Calculations on Au2CuIn [P3m1] with SevenNet-l3i5 (machine-learned potential) yield a cell volume V (Z = 1) of 72.22 Å³.